Experiment gives NaBrO3 (P213) a longitudinal speed of sound of 3.945 km/s (cubic, single crystal, 300 K, Hill average of single-crystal constants, adiabatic, ultrasonic pulse), a transverse speed of sound of 2.235 km/s (cubic, single crystal, 298 K, Hill average of single-crystal constants, adiabatic, ultrasonic pulse) and a Debye temperature of 300 K (300 K, from elastic constants, Hill average from single-crystal elastic constants, ultrasonic pulse). r²SCAN+rVV10 predicts that NaBrO3 (P213) has a P-wave velocity of 4.30 km/s, a shear-wave speed of 2.42 km/s and a characteristic Debye temperature Θ of 329 K.
r²SCAN+D4 gives Au2LaGe2 (I4/mmm) a P-wave velocity of 3.78 km/s, a shear-wave speed of 1.89 km/s and a characteristic Debye temperature Θ of 229 K.
r²SCAN+rVV10 gives amorphous Si54Al26La14B6 oxynitride with 45% N (remark: a learned potential made the glass) a compressional wave velocity of 7.01 km/s and a shear wave speed of 3.85 km/s.
DFT-r2SCAN gives chalcopyrite ZnGeAs2 a P-wave velocity of 4.93 km/s.
In the lab, CdSnP2 (I-42d) shows a Debye temperature of 264 K (chalcopyrite). rVV10 predicts that chalcopyrite CdSnP2 (I-42d) has a P-wave velocity of 4.50 km/s, a shear-wave speed of 2.43 km/s and a characteristic Debye temperature Θ of 268 K.
r²SCAN+rVV10 predicts that Si0.38Ba0.35B0.27OxNy glass (N/(N+O) = 0.19) (remark: a learned potential made the glass) has a compressional wave velocity of 4.35 km/s and a shear wave speed of 2.20 km/s.
When FeTi (Pm-3m) is measured, the Debye temperature is 529 K (CsCl type, Mossbauer lattice temperature from 78-295 K slope, bare Fe atom mass assumed, 57Fe Mossbauer recoil-free fraction). vdW-DF-cx gives CsCl-type FeTi a P-wave velocity of 7.07 km/s, a shear-wave speed of 3.86 km/s and a characteristic Debye temperature Θ of 548 K.
r²SCAN+rVV10 gives Si0.42Al0.31B0.16Mg0.11O1.655 glass (remark: a learned potential made the glass) a compressional wave velocity of 6.22 km/s and a shear wave speed of 3.65 km/s.
Measurements on CuZn (Pm-3m) find a Debye temperature of 249 K (β' (CsCl type), Debye model fit to recoilless fraction, Mössbauer recoilless fraction). BEEF-vdW gives β-brass (CuZn) (Pm-3m) a P-wave velocity of 4.30 km/s, a shear-wave speed of 2.04 km/s and a characteristic Debye temperature Θ of 262 K.
When Ge (Fd-3m) is measured, the longitudinal speed of sound is 5.41 km/s, the transverse speed of sound is 3.1 km/s (293 K) and the Debye temperature is 378 K (diamond cubic, calorimetric, from low-temperature heat capacity). rVV10 gives Ge a P-wave velocity of 4.73 km/s, a shear-wave speed of 2.89 km/s and a characteristic Debye temperature Θ of 325 K.